Computed values

crystal; space group; theory; result
Ti2Si3C5; R3m; MACE-MPA-0 (machine-learned potential); "volume of the unit cell (hexagonal axes) 349.8 Å³; number of atoms in the cell 30; volume per atom 11.66 Å³"
strontium praseodymium copper selenide SrPrCuSe₃; Pnma, no. 62; r2SCAN+rVV10; "volume of the unit cell 615.4 Å³; number of formula units Z 4"
CdY4Zn2Al; R-3m; HSE06; "volume of the unit cell (hexagonal axes, 24 atoms) 577.7 Å³; volume per atom 24.07 Å³"
alpha-uranium disilicide; -; r2SCAN; "volume of the unit cell (Z = 4) 224.5 Å³; volume per atom 18.71 Å³"